Formula & Space group & observed & Method & n & n_max − n_min \\
\hline
LuBi(PO4)2 & P3221 & - & r2SCAN, of the electrons alone, at long wavelengths & 1.788 & 0.083 \\
Li3Y(BO3)2 & P2_1/c & - & r2SCAN, of the electrons alone, at long wavelengths & 1.680 & 0.041 \\
SrLa2Sc2O7 & I4/mmm & - & r2SCAN, of the electrons alone, at long wavelengths & 2.090 & 0.023 \\
GaVO4 (gallium vanadium oxide) & I4_1md & - & r2SCAN, of the electrons alone & 2.810 & 0.002 \\
NbP5O15 & P1 & - & r2SCAN, of the electrons alone, at long wavelengths & 1.678 & 0.115 \\
corundum-type In2O3 & R-3c & In2O3 (Ia-3): refractive index 2.05 (298 K, at photon energy near the band gap) & r2SCAN, of the electrons alone, at long wavelengths & 2.120 & 0.053 \\
Sn3SeS2 & P3 & - & r2SCAN, of the electrons alone, at long wavelengths & 3.074 & 0.009 \\
Ca2P2O7 & C2/m & Ca2P2O7 (phase not stated): refractive index 1.585 (at 589 nm) & HSE06, of the electrons alone, at long wavelengths & 1.596 & 0.025 \\
(H3O)LiSeO4 & Cc & - & r2SCAN, of the electrons alone, at long wavelengths & 1.516 & 0.039 \\
antiperovskite Ca3BiN & - & - & r2SCAN, of the electrons alone, at long wavelengths & 3.110 & 0.000 \\
InNbWO6 (indium niobium tungsten oxide) & Imma & - & r2SCAN, of the electrons alone, at long wavelengths & 2.440 & 0.072 \\
BaH2 (barium hydride) & P6_3/mmc & - & HSE06+D3, of the electrons alone, at long wavelengths & 2.026 & 0.177 \\